First-principles data

Q: What does r2SCAN give for La<sub>2</sub>NiPd<sub>3</sub>Ge<sub>4</sub> (P-4m2)?
A: The La 5d electron count per atom (filled states) is 2.1, the mean energy of the filled lanthanum 5d states measured from the Fermi level is -2.55 eV, the La 4f electron count per atom (filled states) is 0.2, the mean energy of the filled lanthanum 4f states measured from the Fermi level is -1.93 eV, the Ni 3d electron count per atom (filled states) is 8.9 and the mean energy of the filled nickel 3d states measured from the Fermi level is -1.68 eV.

Task: estimate the r2SCAN+rVV10 result for a cubic C(110)/cubic TbNiSb(110) junction.
Answer: d<sub>min</sub> (film–substrate) 2.09 Å

Q: What does PET-OMat-S (machine-learned potential) give for HfSn<sub>7</sub>B<sub>4</sub>N<sub>4</sub> (Cm)?
A: The formation energy from the elements is 0.21 eV/atom.

Q: What does r2SCAN give for Sr3Sn5 (Cmcm)?
A: The mean E<sub>vac</sub> for a set of vacancies is 0.79 eV.

Q: What does r2SCAN+rVV10 give for Y4Bi2SbAs (P2/m)?
A: The mean atoms-in-molecules (AIM) basin volume for Y is 16.8 Å^3, the mean atoms-in-molecules (AIM) basin volume for Bi is 43.2 Å^3, the mean atoms-in-molecules (AIM) basin volume for Sb is 41.5 Å^3 and the mean atoms-in-molecules (AIM) basin volume for As is 36.7 Å^3.

Task: estimate the r2SCAN+rVV10 result for ordered SnSe<sub>0.25</sub>S<sub>0.75</sub> (Cm) (Cm order with 50% unlike pairs).
Answer: lattice parameter a 8.656 Å, unit cell dimension b 8.096 Å, lattice parameter c 6.197 Å, ρ 5.399 g/cc and average nearest-neighbor distance 2.651 Å

Task: estimate the r2SCAN result for Ti<sub>5</sub>Nb<sub>5</sub>Sb<sub>6</sub> (Amm2).
Answer: Ti 3d partial density of states at the Fermi level per eV per Ti atom 0.77, Nb 4d partial density of states at the Fermi level per eV per Nb atom 0.82, Sb 5s partial density of states at the Fermi level per eV per Sb atom 0.011 and Sb 5p partial density of states at the Fermi level per eV per Sb atom 0.078

Q: What does r2SCAN give for gallium orthophosphate (P6<sub>2</sub>22)?
A: The in-plane strain for the best match to the Si(111) substrate without symmetry breaking is 14.7 % and the smallest commensurate supercell area on Si(111) with at most 2% strain is 167 Å².

Task: estimate the r2SCAN+rVV10 result for C10H12N2O5S (P21).
Answer: principal EFG component V<sub>zz</sub> at the S site 3.80 ×10²¹ V/m², quadrupole asymmetry parameter for sulfur 0.47, abs(C<sub>Q</sub>) for S 6.37 MHz and highest S NQR frequency 3.30 MHz

Q: What does r2SCAN+rVV10 give for ordered Mg<sub>0.75</sub>Cd<sub>0.25</sub>Se (P-43m) (at 300 K)?
A: The 50% thermal conductivity accumulation frequency is 39 cm^-1 and the 90% thermal conductivity accumulation frequency is 96 cm^-1.

Q: What does r2SCAN give for Nb<sub>14</sub>MoAl (P4/mmm)?
A: The interband part of Im ε(ω) at a photon energy of 0.5 eV is 110, the interband part of Im ε(ω) at a photon energy of 0.75 eV is 80, the interband part of Im ε(ω) at a photon energy of 1 eV is 52, the interband part of Im ε(ω) at a photon energy of 1.25 eV is 42, the interband part of Im ε(ω) at a photon energy of 1.5 eV is 32 and the interband part of Im ε(ω) at a photon energy of 2 eV is 20.

Task: estimate the PET-OMAD-S (machine-learned potential) result for Na2SiAsP (Ima2).
Answer: lowest Γ-point phonon frequency excluding acoustic modes (imaginary reported as negative) 67.16 cm^-1

Task: estimate the r2SCAN + spin-orbit coupling result for electrons in MgZn<sub>2</sub>O<sub>3</sub> (P-3m1).
Answer: Seebeck coefficient at 900 K and a carrier concentration of 1e+18 cm⁻³ -471 uV/K, Seebeck coefficient at 900 K and a carrier concentration of 1e+19 cm⁻³ -276 uV/K and Seebeck coefficient at 900 K and a carrier concentration of 1e+20 cm⁻³ -110 uV/K

Task: estimate the r2SCAN+rVV10 with HSE06 band edges result for Mg on Cd's site in Mg2HgCdSe4 (I-42m) (in the growth that favours it most).
Answer: formation energy with the Fermi level at midgap 0.02 eV

Q: What does r2SCAN give for Cu<sub>2</sub>MnSe<sub>4</sub> (Imma)?
A: The 44 component of the elastic stiffness tensor in Voigt notation is 26.5 GPa, the 55 component of the elastic stiffness tensor in Voigt notation is 27.4 GPa and the 66 component of the elastic stiffness tensor in Voigt notation is 18.3 GPa.

Task: estimate the r2SCAN result for Y<sub>3</sub>Ni<sub>2</sub>Rh<sub>7</sub> (R-3m).
Answer: product of resistivity and electron mean free path along the least favourable axis 15.3 ×10⁻¹⁶ Ω m²

Q: What does r2SCAN give for GeIrSe (P21)?
A: The rms displacement of Se along the a axis at 298 K is 0.061 Å, the Se rms displacement from equilibrium along b, ⟨u_b²⟩^(1/2), at 298 K is 0.059 Å and the rms displacement of Se along c at 298 K is 0.060 Å.

Task: estimate the HSE06 result for NaYCo<sub>2</sub>F<sub>8</sub> (Cmmm).
Answer: magnitude of the largest Co magnetic moment within atomic spheres 2.65 Bohr magnetons

Q: What does r2SCAN give for Hf2AuAl (Amm2)?
A: The reflectivity at 450 nm is 42 %, the reflectivity at 550 nm is 43 %, the reflectivity at 633 nm is 49 % and the reflectivity at 650 nm is 50 %.

Task: estimate the r2SCAN+rVV10 result for a hexagonal Nd<sub>2</sub>O<sub>3</sub>(0001)/rhombohedral Bi<sub>2</sub>Te<sub>3</sub>(0001) junction.
Answer: separation work 0.307 J m-2, d<sub>min</sub> (film–substrate) 3.25 Å and interface dipole potential 0.00856 eV

Task: estimate the r2SCAN result for the (11-20) facet of Ti<sub>2</sub>(CN<sub>2</sub>)<sub>3</sub> (R-3c).
Answer: surface energy 0.53 J m-2

Q: What does r2SCAN give for CuCdF<sub>4</sub> (I4/mcm)?
A: The average phonon frequency of the Cu atoms is 215 cm^-1, the average phonon frequency of the Cd atoms is 135 cm^-1 and the average phonon frequency of the F atoms is 292 cm^-1.

Q: What does r2SCAN+U give for VSiO<sub>3</sub> (C2/c)?
A: The maximum atomic magnetic moment μ<sub>max</sub> is 2.25 Bohr magnetons, the magnetization is 0.00 T and the magnetic energy difference ΔE = E<sub>other</sub> − E<sub>FM</sub> (lowest-energy other order) is -146 meV per magnetic atom.

Q: What does r2SCAN+rVV10 give for C26H10F2N4S2 (P-1)?
A: The 24 component of the elastic stiffness tensor in Voigt notation is 0.4 GPa, the 25 component of the elastic stiffness tensor in Voigt notation is -1.9 GPa, the 26 component of the elastic stiffness tensor in Voigt notation is 4.6 GPa, the 34 component of the elastic stiffness tensor in Voigt notation is -1.9 GPa, the 35 component of the elastic stiffness tensor in Voigt notation is -5.5 GPa and the 36 component of the elastic stiffness tensor in Voigt notation is 5.0 GPa.

Q: What does r2SCAN give for Fe<sub>2</sub>IrPd<sub>2</sub>Pt<sub>2</sub> (C2/m)?
A: The mean atoms-in-molecules (AIM) basin volume for Fe is 10.1 Å^3, the mean atoms-in-molecules (AIM) basin volume for Ir is 17.5 Å^3, the mean atoms-in-molecules (AIM) basin volume for Pd is 14.7 Å^3 and the mean atoms-in-molecules (AIM) basin volume for Pt is 16.7 Å^3.

Task: estimate the PBEsol result for aluminium telluride (Cm) (remark: doubtful).
Answer: static ε<sub>r</sub> 10.9

Task: estimate the r2SCAN result for ZrPd<sub>3</sub> (Pm-3m).
Answer: ρ 10.66 g/cc, decomposition energy ΔE<sub>d</sub> (compound minus competing phases) 27 meV per atom, atomization energy per atom 5.32 eV/atom and density of states at the Fermi level 0.25 per eV per atom

Q: What does r2SCAN+U give for Rb<sub>4</sub>TlCu<sub>3</sub>F<sub>12</sub> (Im-3m)?
A: The ΔE<sub>hull</sub> is 64 meV per atom, the ρ is 5.31 g/cc and the SOC-corrected formation energy is -2.345 eV/atom.

Task: estimate the r2SCAN+rVV10 result for an orthorhombic SrGa<sub>2</sub>Te<sub>4</sub>(010)/cubic Si(111) junction.
Answer: d<sub>min</sub> (film–substrate) 2.66 Å

Task: estimate the r2SCAN0 result for KBOC (R3m) (on the r2SCAN structure).
Answer: calculated E<sub>g</sub> (direct) 7.99 eV

Q: What does r2SCAN+U give for CuMn<sub>5</sub>(PO<sub>4</sub>)<sub>4</sub> (P2<sub>1</sub>)?
A: The ΔE<sub>hull</sub> is 17 meV per atom and the ρ is 3.83 g/cc.

Q: What does r2SCAN give for AuGaSSe (I212121)?
A: The calculated electronic band gap is 0.53 eV.